DFT results

DFT (r2SCAN) predicts that orthorhombic Cs₃SbO₄ (space group Pnma, no. 62) has an energy of formation of -1.7 eV/atom. PET-OMat-S (machine-learned potential) predicts that tetragonal SnMnIn (space group P4/nmm, no. 129) has an energy of formation of 0.0 eV/atom.